When Nb12Sn3Bi (space group Fm-3) is calculated with r²SCAN, the bulk modulus is 170 GPa. We ran HSE06 on AgCuY2O4 (space group P-6m2) and found that its bulk modulus is 118 GPa. We ran r²SCAN on CoMn3 (space group P-1) and found that its bulk modulus is 105 GPa. We ran PBEsol on Th5Si6 (space group Cmmm) and found that its bulk modulus is 108 GPa. We ran r²SCAN+rVV10 on SnPtSe4 (space group C2/m) and found that its bulk modulus is 43 GPa. When AlGa2MgCa (space group I-4m2) is calculated with MACE-MPA-0 (machine-learned potential), the bulk modulus is 49 GPa. We ran r²SCAN on Ca3ZnAl3Sn2 (space group P-62m) and found that its bulk modulus is 54 GPa. When Hf5TaN6 (space group C2/m) is calculated with r²SCAN, the bulk modulus is 291 GPa.